At the r²SCAN level, CaHfRu6B4 [Pmmm] shows a unit cell volume of 153.8 Å³, a number of atoms in the cell of 12 and a volume per atom of 12.82 Å³.

At the r2SCAN+U+rVV10 level, (NH4)2VOF4 [Pna2_1] shows a conventional cell volume (64 atoms) of 504.3 Å³.